First-principles data

Rh2Sb (Pnma) / DFT-r2SCAN / volume of the unit cell 193.3 Å³ / number of atoms in the cell 12
Sc2Sr3O6 (I4/mmm) / rigid-ion Morse (force field) / volume of the unit cell 340.1 Å³ / number of formula units Z 2
M'-TaDyO4 / r2SCAN0 / volume of the unit cell 144.6 Å³ / number of atoms in the cell 12 / volume per atom 12.05 Å³
Co9Ag (Amm2) / DFT-PBE / volume of the unit cell (Z = 2) 231.4 Å³ / volume per atom 11.57 Å³
Bi2Se3 (Pnma) / DFT-PBE / volume of the unit cell 607.5 Å³ / number of formula units Z 4
α-MoB2 (P6/mmm) / SevenNet-0 (machine-learned potential) / volume of the unit cell 26.68 Å³ / number of formula units Z 1 / volume per atom 8.893 Å³
Zr5HfC4 (C2/m) / DFT-r2SCAN / volume of the unit cell 310.6 Å³ / number of formula units Z 2
Li2CaSr3 (P4/mmm) / BEEF-vdW / volume of the unit cell 251.3 Å³ / number of formula units Z 1
In6GaAlAs8 (Pm) / DFT-PBEsol / volume of the unit cell 429.7 Å³ / number of formula units Z 1
NaCl-type HfC / TPSS / volume of the unit cell 99.93 Å³ / number of formula units Z 4
VAuS2 (R-3m) / DFT-r2SCAN / volume of the unit cell (hexagonal axes, Z = 3) 227.2 Å³
ferroelectric TaLiO3 (R3c) / PET-OMAD-S (machine-learned potential) / volume of the unit cell (hexagonal axes, Z = 6) 314.7 Å³